Calculated properties

Compound, Space group, Method, Result
PbHClF2, P21/m, r2SCAN shifted to the HSE06 gap, static refractive index n(0) 1.90; electronic dielectric constant 3.63; optical constant n at 589 nm 1.95; static electronic birefringence 0.114; optical birefringence at 589 nm 0.128; constringence 30
V2S9, C2/c, r2SCAN+rVV10, net magnetization 0.00 μ_B/atom